DFT results

Calculations on n-type conduction in Y₂Cu₂O₂TeSe (P4mm) with HSE06 with spin–orbit coupling yield a maximum power factor divided by relaxation time at 300 K of 10 ×10¹⁰ W/(m K² s), a maximum power factor divided by relaxation time at 600 K of 30 ×10¹⁰ W/(m K² s) and a maximum power factor divided by relaxation time at 900 K of 52 ×10¹⁰ W/(m K² s).

Calculations on holes in yttrium silver sulfide YAgS₂ (P3m1) with HSE06 with spin–orbit coupling yield a maximum power factor divided by relaxation time at 300 K of 19 ×10¹⁰ W/(m K² s), a maximum power factor divided by relaxation time at 600 K of 43 ×10¹⁰ W/(m K² s) and a maximum power factor divided by relaxation time at 900 K of 72 ×10¹⁰ W/(m K² s).

With r2SCAN with spin–orbit coupling, we obtain for n-type conduction in CaB₂C₂ (I4/mcm) (remark: The undoped crystal's own electrons and holes change the coefficient by 10 μV/K or more up to 10¹⁸ per cm³ at 600 K and up to 10¹⁹ at 900 K, and the second set's often at heavier doping and lower temperature too. Those values hang on the gap, and on giving electrons and holes the same relaxation time. r2SCAN usually makes a gap too narrow. HSE06 gives these bands a gap of 0.98 eV) a peak τ-scaled power factor σS²/τ at 600 K under the constraint abs(S) ≥ 100 μV K⁻¹ of 29 ×10¹⁰ W/(m K² s).

Calculations on n-type conduction in rubidium lithium dysprosium bromide Rb₂LiDyBr₆ (Fm3̄m) with DFT-HSE06 yield a maximum power factor divided by relaxation time at 300 K of 20 ×10¹⁰ W/(m K² s), a maximum power factor divided by relaxation time at 600 K of 43 ×10¹⁰ W/(m K² s) and a maximum power factor divided by relaxation time at 900 K of 55 ×10¹⁰ W/(m K² s).

Calculations on n-type conduction in silver gold phosphide AgAuP₃ (C2/m) with HSE06 with spin–orbit coupling yield a maximum power factor divided by relaxation time at 300 K of 6.4 ×10¹⁰ W/(m K² s), a maximum power factor divided by relaxation time at 600 K of 20 ×10¹⁰ W/(m K² s) and a maximum power factor divided by relaxation time at 900 K of 38 ×10¹⁰ W/(m K² s).

Calculations on n-type conduction in Ca₄AsPO (I4mm) with r2SCAN with spin–orbit coupling yield a maximum power factor divided by relaxation time at 300 K of 2.9 ×10¹⁰ W/(m K² s), a maximum power factor divided by relaxation time at 600 K of 7.8 ×10¹⁰ W/(m K² s) and a maximum power factor divided by relaxation time at 900 K of 14 ×10¹⁰ W/(m K² s).

With r2SCAN with spin–orbit coupling, we obtain for holes in Ba4SrO5 (I4/m) a maximum power factor divided by relaxation time at 300 K of 20 ×10¹⁰ W/(m K² s), a maximum power factor divided by relaxation time at 600 K of 50 ×10¹⁰ W/(m K² s) and a maximum power factor divided by relaxation time at 900 K of 69 ×10¹⁰ W/(m K² s).

With HSE06 with spin–orbit coupling, we obtain for holes in CaTa2O3(PO4)2 (C2/c) a maximum power factor divided by relaxation time at 300 K of 5.0 ×10¹⁰ W/(m K² s), a maximum power factor divided by relaxation time at 600 K of 7.2 ×10¹⁰ W/(m K² s) and a maximum power factor divided by relaxation time at 900 K of 9.9 ×10¹⁰ W/(m K² s).